Computed values

r²SCAN gives Ag₃AuSr₃ (C2/m) a DOS at the Fermi level (SOC included) of 0.53 per eV per atom.
r²SCAN gives ordered Mg₂.₅Cd₀.₅Pt₂Au (I4/mmm) (at 5 GPa) a volumetric strain of -3.702 %.
r²SCAN predicts that LaNbO₄ (lanthanum niobate) (C2/m) has an average distance from the La site to its 6 nearest neighbors of 2.420 Å.
r²SCAN gives the (001) surface plane of Cu₃La₄MoO₁₂ (P2₁/m) (outermost layer O, subsurface La₂MoO₅) an outward shift δz of outer O atoms with respect to mid-slab of -0.70 Å.
r2SCAN+U shifted to the HSE06 gap gives Co₃FeO₈ (Cc) a calculated energy difference ΔE (absorption onset minus band gap) of 0.01 eV, a direct absorption edge (α = 10 μm⁻¹) of 1.12 eV, a direct-transition absorption coefficient α(589 nm) of 27 per μm and an ideal solar cell efficiency for a 0.5 μm thick absorber with direct absorption only of 31.2 %.
r²SCAN predicts that MnNa₂NpS₄ (P2/m) has a calculated band gap of 0.9 eV.
r2SCAN with spin–orbit coupling gives n-type conduction in Ag₃S₂Se₂V (Cmm2) (remark: The undoped crystal's own electrons and holes change the coefficient by 10 μV/K or more up to 10¹⁸ per cm³ at 600 K and up to 10²⁰ at 900 K, and the second set's often at heavier doping and lower temperature too. Those values, of which some even have their sign reversed, hang on the gap, and on giving electrons and holes the same relaxation time. r2SCAN usually makes a gap too narrow. HSE06 gives these bands a gap of 1.57 eV; The electrons are so heavy that they may hop rather than move in bands, which the calculation assumes) a Seebeck coefficient at 600 K and a carrier concentration of 1e+18 cm⁻³ of -297 uV/K, a Seebeck coefficient at 600 K and a carrier concentration of 1e+19 cm⁻³ of -651 uV/K, a Seebeck coefficient at 600 K and a carrier concentration of 1e+20 cm⁻³ of -461 uV/K and a Seebeck coefficient at 600 K and a carrier concentration of 1e+21 cm⁻³ of -261 uV/K.
GGA-PBEsol gives LiNaRaSe₄Sn (I4̄) (+3.6% uniaxial strain along [001], other dimensions held) an elastic strain energy of 4.223 meV/atom and a uniaxial stress (+ tensile, − compressive) of 1.264 GPa.